We ran r²SCAN+rVV10 on PdCeNaSe$_3$ (P2$_1$/m) and found that its absorptive part of the interband relative permittivity at 3 eV is 5.0 and its absorptive part of the interband relative permittivity at 5 eV is 4.5.
We ran r²SCAN on BaAg2Al3 (P6/mmm) and found that its absorptive part of the interband relative permittivity at 3 eV is 13 and its absorptive part of the interband relative permittivity at 5 eV is 5.0.
We ran r²SCAN on TiAl (titanium monoaluminide) (I4$_1$/amd) and found that its absorptive part of the interband relative permittivity at 0.5 eV is 46, its absorptive part of the interband relative permittivity at 0.75 eV is 42, its absorptive part of the interband relative permittivity at 1 eV is 39, its absorptive part of the interband relative permittivity at 1.25 eV is 30, its absorptive part of the interband relative permittivity at 1.5 eV is 25 and its absorptive part of the interband relative permittivity at 2 eV is 22.
When Y2ScAlO (P4/mmm) is calculated with r²SCAN, the absorptive part of the interband relative permittivity at 3 eV is 10 and the absorptive part of the interband relative permittivity at 5 eV is 5.2.
We ran r²SCAN on Ga$_3$Fe$_2$ (P$\bar{3}$m1) and found that its absorptive part of the interband relative permittivity at 0.5 eV is 34, its absorptive part of the interband relative permittivity at 0.75 eV is 25, its absorptive part of the interband relative permittivity at 1 eV is 24, its absorptive part of the interband relative permittivity at 1.25 eV is 24, its absorptive part of the interband relative permittivity at 1.5 eV is 26 and its absorptive part of the interband relative permittivity at 2 eV is 20.
When NiB (nickel monoboride) (I4$_1$/amd) is calculated with r²SCAN, the absorptive part of the interband relative permittivity at 0.5 eV is 75, the absorptive part of the interband relative permittivity at 0.75 eV is 23, the absorptive part of the interband relative permittivity at 1 eV is 21, the absorptive part of the interband relative permittivity at 1.25 eV is 24, the absorptive part of the interband relative permittivity at 1.5 eV is 22 and the absorptive part of the interband relative permittivity at 2 eV is 20.
When V$_2$CaAs$_2$ (I4/mmm) is calculated with r²SCAN, the absorptive part of the interband relative permittivity at 3 eV is 9.9 and the absorptive part of the interband relative permittivity at 5 eV is 11.
We ran r²SCAN on Ba2Ni4Ga3Si (P-4m2) and found that its absorptive part of the interband relative permittivity at 3 eV is 7.1 and its absorptive part of the interband relative permittivity at 5 eV is 5.0.
We ran r²SCAN on Pd$_2$Ca$_3$As$_4$ (C2/m) and found that its absorptive part of the interband relative permittivity at 3 eV is 11 and its absorptive part of the interband relative permittivity at 5 eV is 7.5.
We ran r²SCAN on Nb12Sn3Ge (Pmmm) and found that its absorptive part of the interband relative permittivity at 3 eV is 21 and its absorptive part of the interband relative permittivity at 5 eV is 9.6.
We ran r²SCAN on La2MgPt3Ge4 (P-4m2) and found that its absorptive part of the interband relative permittivity at 3 eV is 13 and its absorptive part of the interband relative permittivity at 5 eV is 7.6.
We ran r²SCAN on InTiCo$_2$ (P4/mmm) and found that its absorptive part of the interband relative permittivity at 3 eV is 23 and its absorptive part of the interband relative permittivity at 5 eV is 12.
When Sn$_2$Cu$_5$Mn (P4/mmm) is calculated with r²SCAN, the absorptive part of the interband relative permittivity at 3 eV is 11 and the absorptive part of the interband relative permittivity at 5 eV is 7.8.
We ran r²SCAN on Rh$_8$Mg$_3$Y (R3m) and found that its absorptive part of the interband relative permittivity at 3 eV is 11 and its absorptive part of the interband relative permittivity at 5 eV is 6.8.
We ran r²SCAN on ZnPdY$_4$ (F$\bar{4}$3m) and found that its absorptive part of the interband relative permittivity at 0.5 eV is 66, its absorptive part of the interband relative permittivity at 0.75 eV is 42, its absorptive part of the interband relative permittivity at 1 eV is 28, its absorptive part of the interband relative permittivity at 1.25 eV is 27, its absorptive part of the interband relative permittivity at 1.5 eV is 22 and its absorptive part of the interband relative permittivity at 2 eV is 18.
We ran r²SCAN on Al$_8$AuY$_2$ (P4/mmm) and found that its absorptive part of the interband relative permittivity at 0.5 eV is 44, its absorptive part of the interband relative permittivity at 0.75 eV is 38, its absorptive part of the interband relative permittivity at 1 eV is 26, its absorptive part of the interband relative permittivity at 1.25 eV is 25, its absorptive part of the interband relative permittivity at 1.5 eV is 24 and its absorptive part of the interband relative permittivity at 2 eV is 23.